DFT results

FeSi4As4 (P1)
functional: DFT (PBEsol)
unit cell volume: 158.8 Å³
number of atoms in the cell: 9

hcp Lu
functional: PET-OMAD-S (machine-learned potential)
volume of the conventional unit cell: 54.08 Å³
number of atoms in the cell: 2

C1b MnPtSb
functional: DFT (PBEsol)
unit cell volume (Z = 4): 231.8 Å³

Sr2AuSb (Fm-3m)
functional: r2SCAN meta-GGA
unit cell volume (16 atoms): 491.1 Å³
volume per atom: 30.69 Å³

BaAu2SnS4 (C2221)
functional: DFT (PBE)
cell volume V (32 atoms): 858.9 Å³

CoRh2Pb3 (Pmma)
functional: r2SCAN meta-GGA
unit cell volume: 245.6 Å³
number of atoms in the cell: 12

C24H20ClNO2Se2 (P-1)
functional: rVV10
volume of the unit cell: 1072 Å³
number of atoms in the cell: 100

ZrPdGe (Pnma)
functional: DFT (PBEsol)
cell volume: 200.8 Å³
number of atoms in the cell: 12
volume per atom: 16.73 Å³

Na2Sr5Cl12 (C2/m)
functional: r2SCAN+rVV10
unit cell volume: 1069 Å³
number of formula units Z: 2

TlC2O2 (C2/m)
functional: r2SCAN meta-GGA
unit cell volume (Z = 4): 396.0 Å³
volume per atom: 19.80 Å³

hcp Fe (P63/mmc)
functional: PET-OMAD-S (machine-learned potential)
conventional cell volume: 19.63 Å³
number of atoms in the cell: 2
volume per atom: 9.813 Å³

CaTiO3 (R3m)
functional: PBEsol+U
unit-cell volume (hexagonal axes, Z = 3): 173.2 Å³
volume per atom: 11.55 Å³

Li2CaPH (Cmcm)
functional: DFT (PBEsol)
unit-cell volume: 291.0 Å³
number of formula units Z: 4

hcp Hf (P63/mmc)
functional: PET-OMat-S (machine-learned potential)
volume of the unit cell (2 atoms): 44.82 Å³

H4PF (P63mc)
functional: DFT (PBE)
unit cell volume: 196.0 Å³
number of formula units Z: 2

BaPbF4 (R-3m)
functional: r2SCAN meta-GGA
unit cell volume (hexagonal axes, 18 atoms): 333.4 Å³
volume per atom: 18.52 Å³

C12H8CoN2O6 (C2/c)
functional: r2SCAN+rVV10
unit-cell volume (Z = 4): 1130 Å³

CsGaPH (P3m1)
functional: DFT (PBEsol)
unit cell volume (4 atoms): 88.85 Å³

KLi2AcAs2 (C2/m)
functional: r2SCAN meta-GGA
unit cell volume: 311.6 Å³
number of atoms in the cell: 12

K2CoPdF6 (Fm-3m)
functional: r2SCAN+U
unit cell volume (40 atoms): 578.4 Å³

beta-LuBO3
functional: r2SCAN meta-GGA
volume of the conventional unit cell (hexagonal axes, 30 atoms): 338.1 Å³

ordered Mg0.5Zn0.5Sc (Cmmm)
functional: DFT (PBEsol)
conventional cell volume: 163.4 Å³
number of atoms in the cell: 8

CoInSn2 (P-6m2)
functional: DFT (PBEsol)
unit-cell volume (8 atoms): 173.4 Å³

Li3MgAl8 (P3m1)
functional: r2SCAN meta-GGA
cell volume: 218.4 Å³
number of formula units Z: 1
volume per atom: 18.20 Å³